Cs₂VBr₅ (I4mm) was studied in r2SCAN with spin–orbit coupling, where its magnetization due to electron spin equals 0.08 T.